[r2SCAN meta-GGA] La6CoIr2Au (space group R3) (remark: metallic, and in good metals electrons carry most of the heat): ratio of bulk modulus to shear modulus = 2.25, longitudinal speed of sound = 2.57 km s⁻¹, shear-wave speed c_s = 1.36 km s⁻¹, average speed of sound = 1.52 km s⁻¹, Debye temperature T_D = 145 K, minimum lattice thermal conductivity κ_min = 0.30 W/(m K)
[r2SCAN meta-GGA] Sc6AsN2S3 (space group #12): resistivity × MFP, worst axis = 47.3 ×10⁻¹⁶ Ω m²
[r2SCAN meta-GGA] Sr-Ir-Pd-Al compound SrIrPdAl5 (space group #44): C_abs/V of a small sphere in water (400–700 nm) = 23 μm²/μm³, C_abs/V of a small sphere in water (700–1350 nm) = 4.7 μm²/μm³
[GAM] CaLaYAg (space group P4mm), (110) surface, 12.8 Å film (remark: doubtful: it includes the strain energy of another functional's geometry): surface energy σ = 0.8 J m⁻²
[r2SCAN meta-GGA] Ag-Ga compound Ag6Ga5 (space group #12): orbital-resolved DOS at E_F for Ag 4d (eV⁻¹ per Ag atom) = 0.056, orbital-resolved DOS at E_F for Ga 4s (eV⁻¹ per Ga atom) = 0.12, orbital-resolved DOS at E_F for Ga 4p (eV⁻¹ per Ga atom) = 0.33
[r2SCAN+rVV10] Pnma Ca2Si(100) on I4/mmm Ca4Bi2O(001): work of separation = 1.06 J m⁻², shortest interfacial contact distance = 2.99 Å, interface dipole = -1.53 eV
[r2SCAN+rVV10 shifted to the HSE06 gap] NaSeO2 (space group #13): refractive index in the long-wavelength limit = 2.07, electronic part of the relative permittivity (ε_el) = 4.28, n at 589 nm = 2.32, optical anisotropy Δn in the long-wavelength limit = 0.640, 589 nm birefringence = 1.150, E_onset (direct absorption, α = 1/μm) = 2.69 eV
[r2SCAN with spin–orbit coupling] rhombohedral lanthanum tungsten nitride, n-type carriers (remark: The undoped crystal's own electrons and holes change the coefficient by 10 μV/K or more up to 10¹⁸ per cm³ at 900 K, and the second set's often at heavier doping and lower temperature too. Those values hang on the gap, and on giving electrons and holes the same relaxation time. r2SCAN usually makes a gap too narrow. HSE06 gives these bands a gap of 1.91 eV): Seebeck coefficient at 600 K and a carrier concentration of 1e+18 cm⁻³ = -713 μV/K, Seebeck coefficient at 600 K and a carrier concentration of 1e+19 cm⁻³ = -514 μV/K, Seebeck coefficient at 600 K and a carrier concentration of 1e+20 cm⁻³ = -317 μV/K, Seebeck coefficient at 600 K and a carrier concentration of 1e+21 cm⁻³ = -130 μV/K
[r2SCAN meta-GGA] ScGa3/AlGaN2(0001) stack: interfacial energy γ = 0.50 J m⁻²
[PET-OMAD-S (machine-learned potential)] Al5P2As2Bi (space group R3m), -0.5% biaxial strain in the (0001) plane: lowest ω_opt(Γ) (< 0 if imaginary) = 35.68 cm⁻¹
[GGA-PBEsol] cesium gold bromide Cs2AuBr (space group #166): lowest ω_opt(Γ) (< 0 if imaginary) = 42.67 cm⁻¹, mean high-frequency relative permittivity = 3.208, isotropically averaged refractive index n(λ → ∞) = 1.791, extraordinary minus ordinary refractive index = -0.015
[HSE06 hybrid DFT] Ni5S (space group P-1), on the lattice of Pd5S (remark: doubtful: the cells may differ in a second way, such as a distortion that only some of them made, so their differences needn't come from the stated change): near-Fermi-level density of states (DOS, window half-width ≈ 0.2 eV) = 0.226 states/eV per atom, degree of spin polarisation around E_F = -4.38 %, largest local magnetic moment (spin contribution) = 0.985 μB
[HSE06 hybrid DFT] cesium barium magnesium fluoride CsBaMg2F7 (space group #123): calculated E_g (direct) = 8.47 eV, calculated electronic band gap E_g with SOC included = 8.37 eV
[r2SCAN meta-GGA] Mg-Y-Hf compound Mg2Y3Hf (space group #123): lowest ω_opt(Γ) (< 0 if imaginary) = 66.36 cm⁻¹
[r2SCAN+U] silver iron chromium oxide Ag2FeCrO4 (space group #164): number of electrons in occupied 2p states per O atom = 5.1, band center ε_2p − E_VBM of occupied O states = -3.89 eV
[r2SCAN meta-GGA] Zn8SO7 (space group #156): theoretical density = 5.491 g/cm³, mean distance to the closest neighbouring atom = 1.992 Å, a = 6.607 Å, c = 5.337 Å, mean bond length at the O site for 4-fold coordination = 1.989 Å, mean bond length at the S site for 4-fold coordination = 2.246 Å
[r2SCAN+rVV10] lithium thallium ytterbium chloride LiTl2YbCl6 (space group #14): depth of the other spin channel's band edge below the valence band maximum = 0.02 eV, CBM offset between the two spin channels = 4.40 eV
[AFQMC on cohesion (against r2SCAN)] cubic cadmium fluoride: ΔE_coh (AFQMC − DFT) = -0.01 eV/atom
[PET-OMAD-S (machine-learned potential)] WC-type zirconium monosulfide, +1% biaxial strain in the (10-10) plane: lowest ω_opt(Γ) (< 0 if imaginary) = 310.2 cm⁻¹
[r2SCAN meta-GGA] Ag-Zn-Sn compound Ag3ZnSn (space group #11): mean Bader atomic volume of silver = 18.7 Å^3, mean Bader atomic volume of zinc = 14.4 Å^3, mean Bader atomic volume of tin = 23.3 Å^3
[r2SCAN+rVV10] LaAsTe (space group #62): density of states effective mass for electrons = 0.37 m_0, conduction band effective density of states N_c at 300 K = 5.7e+18 cm^-3, gap to the next-higher conduction band = 0.00 eV, hole effective mass = 0.41 m_0, hole DOS mass m_dh = 1.0 m_0, N_V (300 K) = 2.6e+19 cm^-3
[r2SCAN shifted to the HSE06 gap] zinc beryllium selenide ZnBeSe2 (space group #8): refractive index in the long-wavelength limit = 2.41, electronic part of the relative permittivity (ε_el) = 5.81, n at 589 nm = 2.52, optical anisotropy Δn in the long-wavelength limit = 0.028, 589 nm birefringence = 0.031, ν_d = 18
[r2SCAN meta-GGA] Pd8Sn2P (space group C2/m): number of electrons in occupied 3p states per P atom = 3.4, occupied P 3p band centre relative to E_F = -5.23 eV
[GGA-PBEsol] ruthenium nitride Ru2N (space group #141): mean atomic volume = 11 Å³/atom
[r2SCAN+U] Zr2MnMgO5N (space group #157) (remark: the magnetic order is undecided): largest atomic magnetic moment = 3.22 μB, magnetization = 0.13 T, lowest energy among non-FM spin configurations, referenced to FM = -45.9 meV per magnetic atom
[PET-OMat-S (machine-learned potential)] B4N2PSb (space group #160) (remark: doubtful: it includes the strain energy of another functional's geometry): ΔH_f = 0.1 eV/atom
[r2SCAN meta-GGA] YLiO2 (space group P63/mmc): calculated energy band gap = 3.9 eV
[r2SCAN meta-GGA] BaGeO2S (space group Cmcm): number of electrons in occupied 2p states per O atom = 5.1, band center ε_2p − E_VBM of occupied O states = -2.94 eV, number of electrons in occupied 3p states per S atom = 5.1, band center ε_3p − E_VBM of occupied S states = -1.11 eV
[r2SCAN meta-GGA] PaSc3Os4 (space group P4/mmm), (111) surface: surface energy σ = 2.2 J m⁻²
[r2SCAN+rVV10] KTlZnBr4 (space group P21/m): first-neighbor distance r(Zn–Br) = 2.38 Å, first-neighbor distance r(K–Br) = 3.24 Å, first-neighbor distance r(Tl–Br) = 3.32 Å
[r2SCAN+U shifted to the HSE06 gap] FrMnF4·2H2O (space group #15): refractive index at 589 nm normal to the ab plane = 1.47, b-axis refractive index at 589 nm = 1.52, index of refraction for a-polarized light (589 nm) = 1.53
[r2SCAN meta-GGA] Sc-Zn-Ga compound ScZn2Ga3 (space group #65): number of electrons in occupied 4p states per Ga atom = 2.5, occupied Ga 4p band centre relative to E_F = -3.78 eV